Simulation summary

NbSe6Sr2Ti (P4/mmm, No. 123); SevenNet-0 (machine-learned potential); cell volume V (10 atoms) 265.9 Å³
L12 AlCu3 (Pm-3m, No. 221); HSE06; cell volume V 49.93 Å³; number of atoms in the cell 4